DFT results

compound  symmetry  system  method  remark  result
orthorhombic O6 Sc1 Y3  Cmc21  Y-site Zr, 8b (0.2, 0.39, 0.05)  r²SCAN with HSE06 band edges  -  zero-phonon line (ZPL) for hole capture at q = 0 4.50 eV; relaxation energy for hole capture in charge state 0 0.91 eV; average phonon energy for hole capture in charge state 0 60 meV; Huang–Rhys factor (lower bound) for hole capture in the 0 charge state 15.1; classical nonradiative hole-trapping barrier (defect charge 0 before capture) 3.52 eV; emission peak energy for radiative hole capture in charge state 0 3.59 eV
monoclinic Si4 U2 W3  P21/c  (001) face, top layer U, then 2 Si  DFT-r2SCAN  -  E_vac − E_F 3.26 eV
Pm-3m YMg(100) on Fd-3m ZnGa2O4(100)  -  -  r²SCAN+rVV10  -  minimum interfacial distance 2.10 angstrom; interfacial dipole shift -1.92 eV
SrCo(PO4)2  P-1  -  r²SCAN+U  -  Co quadrupolar coupling magnitude 141 MHz; highest nuclear quadrupole resonance frequency of cobalt 30.0 MHz
monoclinic ZrO2  P21/c  Mg on Zr's site next to Sc on Zr's site  DFT-HSE06  -  pair binding energy (energy cost of separating the pair) for (Mg_Zr-Sc_Zr)^1- from Mg_Zr^0 + Sc_Zr^1- 0.25 eV; pair binding energy (energy cost of separating the pair) for (Mg_Zr-Sc_Zr)^3- from Mg_Zr^2- + Sc_Zr^1- -0.30 eV
hexagonal Mo1 Se2 Te2 W1  P-6m2  -  r²SCAN+rVV10  -  vibrational Helmholtz free energy at 50 K 32 meV per atom; vibrational Helmholtz free energy at 100 K 28 meV per atom; vibrational Helmholtz free energy at 200 K 10 meV per atom; vibrational Helmholtz free energy at 298 K -19 meV per atom; vibrational Helmholtz free energy at 600 K -151 meV per atom; vibrational Helmholtz free energy at 1000 K -386 meV per atom
Au3InGa7  R-3c  -  DFT-r2SCAN  -  volume-normalized absorption cross section of a small nanosphere in water (400–700 nm) 8.5 μm²/μm³; volume-normalized absorption cross section of a small nanosphere in water (700–1350 nm) 2.4 μm²/μm³
cubic Re1 Ta2 W1  Fm-3m  -  r²SCAN+DMFT at 600 K with a fixed double counting  -  magnetic-ion contribution to the states at the poorer edge of the DMFT gap (0 if there is no gap or a wide band sets it) 0.00 %
zinc blende cadmium(II) telluride  -  migration of the Cr interstitial, q = +1, unpaired electrons: 5  RPA+ on r²SCAN's orbitals  The lowest form's or the saddle's largest moves, in the smaller cell and then in HSE06, add up to over 0.8 Å, so HSE06's value is less sure; this method missed its lab check  barrier to long-range migration in 3D 0.24 eV
orthorhombic Au2 Ba5 Rh1  Pbam  neutral Rh vacancy, 32-atom supercell, referenced to the pure elements  SevenNet-0 (machine-learned potential)  -  formation energy 0.59 eV
orthorhombic Eu1 Na1 O4 V1  Cmcm  -  DFT-HSE06  -  calculated minimum direct band gap 1.11 eV
BeZnSi2As4  I-4  holes  HSE06+SOC  -  maximum S²σ/τ at room temperature for abs(S) ≥ 100 μV/K 8.0 ×10¹⁰ W/(m K² s); maximum S²σ/τ at 600 K for abs(S) ≥ 100 μV/K 32 ×10¹⁰ W/(m K² s)